- monoclinic Sr2Cu2Cr2TeS5 (Pm), same cell size and shape as Ba2Cu2Cr2TeS5: HSE06 largest spin moment on one atom 3.175 μB
- tetragonal MgFeO2 (I41/amd): HSE06 largest spin moment on one atom 3.695 μB